Calculated properties

AsGaO₅Si [#1] was studied in r2SCAN+rVV10, where its theoretical least direct gap equals 4.16 eV.

Tl vacancy in TlRe3Se4Cl2 [P-1] (in the growth that favours it most) was studied in r2SCAN+rVV10 with HSE06 band edges (remark: further charges may be stable), where its formation energy with Fermi level at valence band top (charge -1) equals 0.98 eV.

CrMnS₃Tl [#11] was studied in DFT-HSE06, where its theoretical least direct gap equals 1.78 eV and its theoretical band gap with spin-orbit coupling equals 1.42 eV.

Within r2SCAN+D3(BJ)-ATM, BiCs₂F₅O [#107] (cell parameters taken from Cs₂VOF₅) is found to have a static dielectric constant of 4.9.

Within r2SCAN+D3(BJ)-ATM, an AsCuMg(11-20) slab [#156] (t_film = 8.2 Å) is found to have a surface energy of 1.03 J/m².

Hole carriers in silver sulphide [#63] was studied in HSE06+SOC, where its Seebeck coefficient at 300 K (doping 1e+18 per cm³) equals 625 μV/K, its Seebeck coefficient at 300 K (doping 1e+19 per cm³) equals 428 μV/K, its Seebeck coefficient at 300 K (doping 1e+20 per cm³) equals 235 μV/K and its Seebeck coefficient at 300 K (doping 1e+21 per cm³) equals 85 μV/K.

Rb2PdSe2 [Immm] was studied in DFT-r2SCAN, where its mean electronic relative permittivity equals 5.667 and its long-wavelength refractive index (mean over directions) equals 2.380.

Au4In3Sn [Pmm2] was studied in DFT-r2SCAN, where its reflectance (450 nm) equals 79 %, its reflectance (550 nm) equals 80 %, its reflectance (633 nm) equals 80 % and its reflectance (650 nm) equals 80 %.